DFT results

When AlCr2Te4 [Fd-3m] is calculated with r2SCAN+rVV10, the electric field gradient Vzz at Al is 0.00 ×10²¹ V/m², the electric field gradient Vzz at Cr is -0.52 ×10²¹ V/m², the EFG asymmetry parameter η at the Cr site is 0.00, the absolute value of the nuclear quadrupole coupling constant of chromium is 1.90 MHz, the highest ν_NQR(Cr) is 0.949 MHz and the electric field gradient Vzz at Te is 21.1 ×10²¹ V/m².
When CoRh2Pd [R3m] is calculated with r2SCAN meta-GGA, the electric field gradient Vzz at Co is -1.72 ×10²¹ V/m², the EFG asymmetry parameter η at the Co site is 0.00, the absolute value of the nuclear quadrupole coupling constant of cobalt is 17.5 MHz, the highest ν_NQR(Co) is 3.74 MHz, the electric field gradient Vzz at Pd is 0.86 ×10²¹ V/m² and the EFG asymmetry parameter η at the Pd site is 0.00.
When Sr2CuAuAl4 [Amm2] is calculated with r2SCAN meta-GGA, the electric field gradient Vzz at Cu is -1.17 ×10²¹ V/m², the absolute value of the nuclear quadrupole coupling constant of copper is 6.23 MHz and the highest ν_NQR(Cu) is 3.16 MHz.
When orthorhombic BaBr2 [Pnma] is calculated with r2SCAN+rVV10, the electric field gradient Vzz at Ba is -4.93 ×10²¹ V/m², the EFG asymmetry parameter η at the Ba site is 0.81, the absolute value of the nuclear quadrupole coupling constant of barium is 28.1 MHz and the highest ν_NQR(Ba) is 15.5 MHz.
We ran r2SCAN meta-GGA on Ti3Fe2Ru [P4/mmm] and found that its electric field gradient Vzz at Fe is -0.41 ×10²¹ V/m², its EFG asymmetry parameter η at the Fe site is 0.00, its electric field gradient Vzz at Ru is 2.54 ×10²¹ V/m², its EFG asymmetry parameter η at the Ru site is 0.00, its absolute value of the nuclear quadrupole coupling constant of ruthenium is 28.3 MHz and its highest ν_NQR(Ru) is 8.48 MHz.
When RbScAu2Sb2 [P-3m1] is calculated with r2SCAN+rVV10, the electric field gradient Vzz at Rb is -1.45 ×10²¹ V/m², the EFG asymmetry parameter η at the Rb site is 0.00, the absolute value of the nuclear quadrupole coupling constant of rubidium is 4.66 MHz, the highest ν_NQR(Rb) is 2.33 MHz, the electric field gradient Vzz at Sc is 1.34 ×10²¹ V/m² and the EFG asymmetry parameter η at the Sc site is 0.00.
When CuInTiS4 [Imma] is calculated with r2SCAN meta-GGA, the electric field gradient Vzz at Cu is -0.97 ×10²¹ V/m², the EFG asymmetry parameter η at the Cu site is 0.99, the absolute value of the nuclear quadrupole coupling constant of copper is 5.14 MHz, the highest ν_NQR(Cu) is 2.96 MHz, the electric field gradient Vzz at In is 7.95 ×10²¹ V/m² and the EFG asymmetry parameter η at the In site is 0.09.
We ran r2SCAN+U on K3MgV2F9 [P-3m1] and found that its electric field gradient Vzz at Mg is 0.064 ×10²¹ V/m², its EFG asymmetry parameter η at the Mg site is 0.00, its absolute value of the nuclear quadrupole coupling constant of magnesium is 0.306 MHz, its highest ν_NQR(Mg) is 0.092 MHz, its electric field gradient Vzz at V is -0.051 ×10²¹ V/m² and its EFG asymmetry parameter η at the V site is 0.00.
When CsTl2AlF6 [R-3m] is calculated with r2SCAN meta-GGA, the electric field gradient Vzz at Al is 0.29 ×10²¹ V/m², the EFG asymmetry parameter η at the Al site is 0.00, the absolute value of the nuclear quadrupole coupling constant of aluminum is 1.03 MHz, the highest ν_NQR(Al) is 0.309 MHz, the electric field gradient Vzz at F is 5.02 ×10²¹ V/m² and the EFG asymmetry parameter η at the F site is 0.06.
We ran r2SCAN+rVV10 on KUTiTe5 [Pmma] and found that its electric field gradient Vzz at K is -0.31 ×10²¹ V/m², its EFG asymmetry parameter η at the K site is 0.95, its absolute value of the nuclear quadrupole coupling constant of potassium is 0.458 MHz, its highest ν_NQR(K) is 0.261 MHz, its electric field gradient Vzz at Ti is -2.87 ×10²¹ V/m² and its EFG asymmetry parameter η at the Ti site is 0.10.
We ran r2SCAN meta-GGA on Y2Au2GeSi [P-6m2] and found that its electric field gradient Vzz at Y is 0.00 ×10²¹ V/m², its EFG asymmetry parameter η at the Ge site is 0.00 and its electric field gradient Vzz at Si is -1.12 ×10²¹ V/m².
We ran r2SCAN meta-GGA on Fe6Co [C2/m] and found that its electric field gradient Vzz at Co is 0.74 ×10²¹ V/m², its EFG asymmetry parameter η at the Co site is 0.68, its absolute value of the nuclear quadrupole coupling constant of cobalt is 7.56 MHz and its highest ν_NQR(Co) is 1.54 MHz.
We ran r2SCAN meta-GGA on Ta2AuC [P63/mmc] and found that its electric field gradient Vzz at Ta is 6.25 ×10²¹ V/m², its EFG asymmetry parameter η at the Ta site is 0.00, its absolute value of the nuclear quadrupole coupling constant of tantalum is 479 MHz and its highest ν_NQR(Ta) is 103 MHz.
We ran r2SCAN meta-GGA on RbTlCaF4 [I4mm] and found that its electric field gradient Vzz at Ca is 0.67 ×10²¹ V/m², its EFG asymmetry parameter η at the Ca site is 0.00, its absolute value of the nuclear quadrupole coupling constant of calcium is 0.661 MHz and its highest ν_NQR(Ca) is 0.142 MHz.
We ran r2SCAN meta-GGA on YTiMnGe2 [I-4m2] and found that its electric field gradient Vzz at Y is -3.34 ×10²¹ V/m², its EFG asymmetry parameter η at the Y site is 0.00, its electric field gradient Vzz at Ti is 0.78 ×10²¹ V/m², its EFG asymmetry parameter η at the Ti site is 0.00, its absolute value of the nuclear quadrupole coupling constant of titanium is 4.67 MHz and its highest ν_NQR(Ti) is 1.00 MHz.
When Na3TlPa2Te6 [C2/m] is calculated with r2SCAN+rVV10, the electric field gradient Vzz at Tl is 7.28 ×10²¹ V/m² and the EFG asymmetry parameter η at the Tl site is 0.29.
We ran r2SCAN meta-GGA on KLi2AsO4 [I-42m] and found that its electric field gradient Vzz at O is 12.1 ×10²¹ V/m², its EFG asymmetry parameter η at the O site is 0.24, its absolute value of the nuclear quadrupole coupling constant of oxygen is 7.49 MHz and its highest ν_NQR(O) is 2.22 MHz.
We ran r2SCAN meta-GGA on MnGaAl3 [Imma] and found that its electric field gradient Vzz at Mn is -1.82 ×10²¹ V/m², its EFG asymmetry parameter η at the Mn site is 0.73, its absolute value of the nuclear quadrupole coupling constant of manganese is 14.5 MHz, its highest ν_NQR(Mn) is 4.02 MHz, its electric field gradient Vzz at Ga is -14.1 ×10²¹ V/m² and its EFG asymmetry parameter η at the Ga site is 0.30.
When Rh4Ga3Si [I4/mmm] is calculated with r2SCAN meta-GGA, the electric field gradient Vzz at Rh is 2.82 ×10²¹ V/m², the EFG asymmetry parameter η at the Rh site is 0.48, the electric field gradient Vzz at Si is -0.86 ×10²¹ V/m² and the EFG asymmetry parameter η at the Si site is 0.00.
We ran r2SCAN+rVV10 on AgBi2TeS3 [R-3m] and found that its electric field gradient Vzz at Ag is 13.3 ×10²¹ V/m², its EFG asymmetry parameter η at the Ag site is 0.00, its electric field gradient Vzz at Te is 21.3 ×10²¹ V/m², its EFG asymmetry parameter η at the Te site is 0.00, its electric field gradient Vzz at S is 2.19 ×10²¹ V/m² and its EFG asymmetry parameter η at the S site is 0.38.
When La3Ga3Al [C2/m] is calculated with r2SCAN meta-GGA, the electric field gradient Vzz at Al is 0.38 ×10²¹ V/m², the EFG asymmetry parameter η at the Al site is 0.49, the absolute value of the nuclear quadrupole coupling constant of aluminum is 1.33 MHz and the highest ν_NQR(Al) is 0.384 MHz.
When SrCu2O3 [Cmmm] is calculated with r2SCAN meta-GGA, the electric field gradient Vzz at Sr is -4.66 ×10²¹ V/m², the EFG asymmetry parameter η at the Sr site is 0.00, the absolute value of the nuclear quadrupole coupling constant of strontium is 34.4 MHz, the highest ν_NQR(Sr) is 5.73 MHz, the electric field gradient Vzz at Cu is 2.54 ×10²¹ V/m² and the EFG asymmetry parameter η at the Cu site is 0.59.
When AcCoRhO6 [P312] is calculated with r2SCAN+U, the electric field gradient Vzz at Ac is -25.4 ×10²¹ V/m², the EFG asymmetry parameter η at the Ac site is 0.00, the electric field gradient Vzz at O is 5.28 ×10²¹ V/m², the EFG asymmetry parameter η at the O site is 0.83, the absolute value of the nuclear quadrupole coupling constant of oxygen is 3.27 MHz and the highest ν_NQR(O) is 0.889 MHz.
We ran r2SCAN meta-GGA on Ir2CuZn3 [Cmmm] and found that its electric field gradient Vzz at Cu is 4.29 ×10²¹ V/m², its EFG asymmetry parameter η at the Cu site is 0.15, its absolute value of the nuclear quadrupole coupling constant of copper is 22.8 MHz and its highest ν_NQR(Cu) is 11.5 MHz.
We ran r2SCAN meta-GGA on Y4MgIr [F-43m] and found that its electric field gradient Vzz at Mg is -0.23 ×10²¹ V/m², its EFG asymmetry parameter η at the Mg site is 0.00, its absolute value of the nuclear quadrupole coupling constant of magnesium is 1.12 MHz and its highest ν_NQR(Mg) is 0.335 MHz.
When YNi2In5 [Immm] is calculated with r2SCAN meta-GGA, the electric field gradient Vzz at Y is 6.77 ×10²¹ V/m², the EFG asymmetry parameter η at the Y site is 0.04, the electric field gradient Vzz at Ni is 0.32 ×10²¹ V/m², the EFG asymmetry parameter η at the Ni site is 0.09, the absolute value of the nuclear quadrupole coupling constant of nickel is 1.23 MHz and the highest ν_NQR(Ni) is 0.618 MHz.
We ran r2SCAN+U on LiSrFeF6 [P21/c] and found that its electric field gradient Vzz at Li is -0.059 ×10²¹ V/m², its EFG asymmetry parameter η at the Li site is 0.66, its absolute value of the nuclear quadrupole coupling constant of lithium is 0.057 MHz, its highest ν_NQR(Li) is 0.030 MHz, its electric field gradient Vzz at Sr is -1.87 ×10²¹ V/m² and its EFG asymmetry parameter η at the Sr site is 0.16.
We ran r2SCAN meta-GGA on Zr2Pd9Cu [P4/mmm] and found that its electric field gradient Vzz at Zr is -0.27 ×10²¹ V/m², its EFG asymmetry parameter η at the Zr site is 0.00, its absolute value of the nuclear quadrupole coupling constant of zirconium is 1.13 MHz, its highest ν_NQR(Zr) is 0.339 MHz, its electric field gradient Vzz at Cu is 0.42 ×10²¹ V/m² and its EFG asymmetry parameter η at the Cu site is 0.00.
We ran r2SCAN meta-GGA on Ti3Co2Ni [P-3m1] and found that its electric field gradient Vzz at Ni is 0.06 ×10²¹ V/m², its EFG asymmetry parameter η at the Ni site is 0.00, its absolute value of the nuclear quadrupole coupling constant of nickel is 0.239 MHz and its highest ν_NQR(Ni) is 0.119 MHz.
We ran r2SCAN meta-GGA on Y2HfNbN4 [P2/m] and found that its electric field gradient Vzz at Hf is -2.52 ×10²¹ V/m², its EFG asymmetry parameter η at the Hf site is 0.48, its absolute value of the nuclear quadrupole coupling constant of hafnium is 206 MHz, its highest ν_NQR(Hf) is 43.0 MHz, its electric field gradient Vzz at Nb is -1.75 ×10²¹ V/m² and its EFG asymmetry parameter η at the Nb site is 0.88.
When Ca8As5I [I-4] is calculated with r2SCAN+rVV10, the electric field gradient Vzz at I is 2.03 ×10²¹ V/m², the EFG asymmetry parameter η at the I site is 0.00, the absolute value of the nuclear quadrupole coupling constant of iodine is 33.7 MHz and the highest ν_NQR(I) is 10.1 MHz.
When Mg4Sb2N [I4/mmm] is calculated with r2SCAN meta-GGA, the electric field gradient Vzz at Sb is -2.81 ×10²¹ V/m², the EFG asymmetry parameter η at the Sb site is 0.00, the absolute value of the nuclear quadrupole coupling constant of antimony is 36.8 MHz, the highest ν_NQR(Sb) is 11.1 MHz and the electric field gradient Vzz at N is 0.02 ×10²¹ V/m².